First-principles data

formula, symmetry, functional, calculated band gap [eV]
Mg2B, "P-3m1, trigonal", DFT-r2SCAN, 0.00